Calculated properties

With r²SCAN, we obtain for Ag2PO4 (I4/mmm, no. 139) an energy above the convex hull of 114 meV atom⁻¹, a cohesive energy per atom of 4.15 eV atom⁻¹, a total density of states (TDOS) at E_F of 0.38 per eV per atom, an unrenormalized Sommerfeld coefficient γ_0 of 6.16 mJ/(mol K²) and a crystallographic density D_x of 4.31 g/cm³.
With r²SCAN, we obtain for TlCu2ZrF8 (C2/m, no. 12) an energy above the convex hull of 119 meV atom⁻¹, a cohesive energy per atom of 4.49 eV atom⁻¹, a total density of states (TDOS) at E_F of 0.37 per eV per atom, an unrenormalized Sommerfeld coefficient γ_0 of 10.3 mJ/(mol K²), a crystallographic density D_x of 4.95 g/cm³ and an energy of formation including the spin-orbit interaction of -2.590 eV atom⁻¹.